First-principles data

formula  symmetry  theory  net magnetic moment [μB per formula unit]
Zn8TaZr3  R3m  r²SCAN  0.00
red bronze Mo3KO9  -  optB86b-vdW  0.00